compound, symmetry, system, method, remark, result
zinc-blende gallium arsenide, F-43m, H interstitial neighboring a vacant As site, HSE06 hybrid DFT, v_As–H_i(-2) can rearrange into a lower defect; v_As–H_i can rearrange into a lower defect, metastable (1−/2−) defect level above the top of the valence band 1.04 eV; metastable (1−/2−) defect level below the bottom of the conduction band 0.31 eV
monoclinic LiSr2Be(B2O5)(BO3), P2_1/c, -, r2SCAN meta-GGA, -, shortest B–O distance 1.35 angstrom; shortest Be–O distance 1.63 angstrom; shortest Li–O distance 1.86 angstrom; shortest Sr–O distance 2.48 angstrom
monoclinic Hf2W, C2/m, -, PET-OMat-S (machine-learned potential), -, frequency of the lowest Γ-point optical mode (negative values denote imaginary frequencies) 62.67 cm⁻¹
cubic Fr2NaScAt6, Fm-3m, -, r2SCAN+rVV10, -, shortest Sc–At distance 2.97 angstrom; shortest Na–At distance 3.16 angstrom; shortest Fr–At distance 4.33 angstrom
tetragonal Zn4SiN4, P4_2/nmc, -, r2SCAN meta-GGA, -, crystal density 6.26 g/cm3; ΔE vs. competing phases 256 meV per atom; cohesive energy of the solid 3.49 eV per atom
wurtzite cadmium selenide, P6_3mc, hole transport, PBEsol on HSE06 bands + SOC, -, DOS effective mass including valley degeneracy at room temperature 0.95 mₑ; effective density of states (300 K) 2.3 ×10¹⁹ per cm³; modeled Seebeck coefficient at a carrier concentration of 1 × 10¹⁸ cm⁻³ and 300 K 490 μV/K; modelled peak thermoelectric power factor at room temperature 12 μW/(cm K²); high-frequency relative permittivity 6.30; static dielectric constant 9.7
tetragonal CuMgInTe3, I-42d, -, HSE06 hybrid DFT, -, calculated energy band gap 1.5 eV
(001) orthorhombic Ba3SnCl2 surface, Immm, 13.7 Å film, MS-B86bl, -, calculated energy band gap 0.4 eV
rhombohedral Eu2SBr2, R-3m, -, r2SCAN+rVV10, -, density of states effective mass for electrons 1.7 mₑ; effective density of states for electrons at room temperature 5.7e+19 cm^-3; separation between the lowest conduction band and the next one of the same spin 1.86 eV; energy separation to the opposite-spin conduction band minimum 0.49 eV; effective mass of holes 7.0 mₑ; valence-band density-of-states effective mass 7.0 mₑ
rhombohedral Sr3Bi2 (tristrontium dibismuthide), R-3, -, r2SCAN+rVV10, -, u_rms of Sr along c at 298 K 0.132 angstrom; 298 K rms displacement ⟨u_⊥c²⟩^(1/2) of strontium atoms 0.118 angstrom; u_rms of Bi along c at 298 K 0.117 angstrom; 298 K rms displacement ⟨u_⊥c²⟩^(1/2) of bismuth atoms 0.108 angstrom
monoclinic Ca2Sb2S5, P2_1/c, "vacant Sb site, site 4e at 0.12 0.74 0.57", HSE06 hybrid DFT, -, (1+/1−) defect level above the top of the valence band 0.84 eV; (1+/1−) defect level below the bottom of the conduction band 1.30 eV; (1−/2−) defect level above the top of the valence band 1.18 eV; (1−/2−) defect level below the bottom of the conduction band 0.96 eV; (2−/3−) defect level above the top of the valence band 1.38 eV; (2−/3−) defect level below the bottom of the conduction band 0.76 eV
ZrNiAl-type YPdAl, -, "neutral vacant Pd site, site 2d at 1/3 2/3 0.5, Pd-rich", r2SCAN meta-GGA, -, formation energy 2.3 eV